Mg6NbO8 (Cmmm)
functional: r²SCAN
net moment: 0.00 μB/formula unit

Fr2NaInI6 (Fm-3m)
functional: r²SCAN+rVV10
total magnetic moment: 0.00 μB per formula unit

Ca1 Mo1 N4 Ti2 (P6_3/mmc)
functional: r²SCAN
total spin moment: 0.00 μB/formula unit

monoclinic indium vanadate (C2/m)
functional: HSE
magnetic moment: 0.00 μB per formula unit